{"compound": "NaTl3Cu4Te2O12", "space_group": "C2/m", "method": "r²SCAN+U", "conventional cell volume [Å³]": 616.4, "number of formula units Z": 2}
{"compound": "TiMo3N4", "space_group": "P-6m2", "method": "PET-MAD-S 1.6 (machine-learned potential)", "unit-cell volume [Å³]": 79.47, "number of atoms in the cell": 8, "volume per atom [Å³]": 9.934}